Simulation summary

| Crystal | Space group | Case | experiment | Method | Remark | Result |
|---|---|---|---|---|---|---|
| Co7Ni5 | Pmm2 | - | - | r2SCAN | - | G-modulus 91 GPa; Young's modulus of elasticity 239 GPa |
| 4H-SiC | - | complex formed by the hydrogen interstitial and a carbon interstitial (H_i–C_i) | - | r2SCAN | - | (+1/0) level relative to the valence band maximum 0.96 eV; (0/-1) level relative to the valence band maximum 2.30 eV |
| Ba2ScGeS5 | Cmc21 | - | - | r²SCAN+rVV10 | - | orbital-resolved DOS at EF for Ba 5d (eV⁻¹ per Ba atom) 0.008; orbital-resolved DOS at EF for Sc 3d (eV⁻¹ per Sc atom) 0.043; orbital-resolved DOS at EF for Ge 4s (eV⁻¹ per Ge atom) 0.10; orbital-resolved DOS at EF for Ge 4p (eV⁻¹ per Ge atom) 0.049; orbital-resolved DOS at EF for S 3p (eV⁻¹ per S atom) 0.026 |
| Rb2Np3Te6 | C2/m | - | - | r2SCAN | - | largest local moment 3.71 μB; net magnetization 0.28 T; energy of the lowest non-ferromagnetic order relative to the ferromagnetic state 4 meV per magnetic atom |
| V2O3F | Amm2 | - | - | r²SCAN+U | - | net magnetization 0.56 T |
| Na2Pb2Te3 | R-3m | - | - | r²SCAN+rVV10 | - | static dielectric constant κ 75 |
| Ag4HgGe2S7 | Cc | vacant germanium site (Va_Ge), Wyckoff position 4a (0.35, 0.33, 0.78) | - | HSE06 | further charges may be stable | (0/-2) level relative to the valence band maximum 1.15 eV |
| ZnTi(SO4)3 | R3c | n-type carriers | - | r²SCAN+SOC | The electrons are so heavy that they may hop rather than move in bands, which the calculation assumes | max. power factor/τ (T = 300 K) 8.4 ×10¹⁰ W/(m K² s); max. power factor/τ (T = 600 K) 6.9 ×10¹⁰ W/(m K² s); max. power factor/τ (T = 900 K) 5.7 ×10¹⁰ W/(m K² s) |
| RbScO2 | R-3m | at T = 300 K | - | r2SCAN | - | median phonon mean free path for heat conduction 17 nm; κ-weighted median phonon speed 3.4 km/s; thermal-conductivity-weighted median phonon lifetime 6.2 ps |
| Na2HfS3 | C2/m | - | - | r²SCAN shifted to the HSE06 gap | - | threshold energy for direct absorption of 1 per micrometer 3.48 eV; calculated energy difference ΔE (absorption onset minus band gap) 0.46 eV; threshold energy for direct absorption of 10 per micrometer 3.61 eV; α_dir(589 nm) 0.00 per μm; ideal PCE at 0.5 μm absorber thickness (direct transitions only) 1.3 % |
| Lu3Mn3Ga2Si | P-62m | - | - | r2SCAN | - | Mn quadrupolar coupling constant CQ (absolute value) 23.7 MHz; maximum manganese nuclear quadrupole resonance (NQR) frequency 6.41 MHz; Ga-site Vzz 2.40 ×10²¹ V/m²; η of the EFG at Ga 0.46; Ga quadrupolar coupling constant CQ (absolute value) 9.93 MHz; maximum gallium nuclear quadrupole resonance (NQR) frequency 5.14 MHz |
| cubic AlAs(110)/cubic AlP(110) stack | - | - | - | r²SCAN+rVV10 with HSE06 band edges | this method missed its lab check | conduction-band offset (AlAs minus AlP) 0.43 eV |
| BaSrAu2S2H2 | P4mm | - | - | TM | - | hole eff. mass (directional harmonic avg.) 0.896 m_e |
| C14H13N3O3 | Cc | - | - | r²SCAN+rVV10 | - | electron DOS effective mass 7.8 m_e; effective DOS Nc (T = 300 K) 5.5e+20 cm^-3; energy difference between the first and second conduction bands 0.00 eV; valence-band hole effective mass 9.9 m_e; hole DOS effective mass 9.0 m_e; valence-band effective DOS at 300 K 6.8e+20 cm^-3 |
| W5TaAl2 | P-4m2 | - | - | r2SCAN | - | basal-plane ρe-ph at 300 K 27.10 micro-ohm cm; phonon-limited resistivity along the c axis at 300 K 30.55 micro-ohm cm; electron-phonon coupling constant λ 0.299; electron mean free path (EMFP) at 300 K 7.446 nm |
| Ba11Bi10 | I4/mmm | - | - | r²SCAN+rVV10 | - | Bader volume averaged over Ba sites 31.4 Å3; Bader volume averaged over Bi sites 51.8 Å3 |
| La2NiRuO6 | P21/c | - | - | r²SCAN+U | - | lanthanum 5d occupation number per atom 1.1; occupied La 5d band centre relative to the VBM -4.54 eV; lanthanum 4f occupation number per atom 0.2; occupied La 4f band centre relative to the VBM -3.43 eV; nickel 3d occupation number per atom 8.2; occupied Ni 3d band centre relative to the VBM -4.25 eV |
| VCoGe2 | P4/nmm | - | - | LDA | doubtful: it includes the strain energy of another functional's geometry | formation energy per atom -0.2 eV atom⁻¹ |
| NiSc7Cl12 | R-3 | - | - | r2SCAN | - | elastic modulus c15 -1.8 GPa |
| TlSr3RhO6 | R-3c | - | - | r2SCAN | - | Tl-site Vzz -19.4 ×10²¹ V/m²; η of the EFG at Tl 0.00; Sr-site Vzz 4.00 ×10²¹ V/m²; η of the EFG at Sr 0.67; Sr quadrupolar coupling constant CQ (absolute value) 29.5 MHz; maximum strontium nuclear quadrupole resonance (NQR) frequency 4.73 MHz |
| Sr3La2Sb4 | P2_12_12_1 | - | - | r2SCAN | - | total magnetic moment per atom 0.0 μ_B/atom |
| Ba3MnFe2O8 | P-3m1 | - | - | r²SCAN+SOC | - | anisotropy constant K -0.26 MJ/m³; magnetocrystalline anisotropy energy -0.11 meV per magnetic atom |
| Sr2La2CoFeO8 | Pm | - | - | r²SCAN+U shifted to the HSE06 gap | - | refractive index extrapolated to infinite wavelength 2.36; high-frequency dielectric constant 5.56; n at 589 nm 2.47; birefringence in the long-wavelength limit 0.376; birefringence at a wavelength of 589 nm 0.493; threshold energy for direct absorption of 1 per micrometer 1.74 eV |
| Ba3Pd4Tl7 | C2/m | - | - | r2SCAN | - | formation energy per atom -0.5 eV atom⁻¹ |
| TaV2N | C2/m | - | - | r2SCAN | - | lowest optical-branch frequency at the BZ center (negative for an imaginary mode) 176.0 cm⁻¹ |
| MgPuF6 | Fm-3m | - | - | r2SCAN | - | electron effective mass 35.00 m_e |
| c-Si | - | sulfur substitutional (S_Si) | Si (Fd-3m): defect level below the conduction band 0.3 eV (for S, double donor), defect level below the conduction band 0.37 eV (single crystal, for S, donor, singly ionized S center, infrared absorption) | r2SCAN | - | (+2/+1) level relative to the valence band maximum 0.22 eV; (+1/0) level relative to the valence band maximum 0.58 eV |
| HgPbS2 | P-4m2 | - | - | N12 | - | lowest optical-branch frequency at the BZ center (negative for an imaginary mode) 30.25 cm⁻¹ |
| BeCdHgTe3 | Cm | - | - | r2SCAN | - | hole eff. mass (directional harmonic avg.) 0.211 m_e; Voigt–Reuss–Hill shear modulus 19.54 GPa; VRH Young's modulus 51.26 GPa; Poisson's ratio (Voigt–Reuss–Hill average) 0.312; isotropic aggregate VP 3.345 km/s |
| HfFe6P4 | P-6m2 | - | - | r2SCAN | - | Bader volume averaged over Hf sites 12.4 Å3; Bader volume averaged over Fe sites 10.0 Å3; Bader volume averaged over P sites 14.3 Å3 |
| TiNb3Se6 | P6_322 | - | - | r2SCAN | - | total magnetic moment per atom 0.1 μ_B/atom |
| Y4Pd3Ga16 | P4/mmm | - | - | r2SCAN | - | density of states at the Fermi level 0.22 per eV per atom |